Calculated properties

crystal	symmetry	theory	mobility of electrons from a full-matrix-element calculation [cm2/V·s]
AlGeO3	P-31m	full matrix elements in PBEsol, on HSE06's bands	160